Nb3Br7Cl (P3m1); r2SCAN+rVV10; energy separation to the next valence band of the same spin: 0.70 eV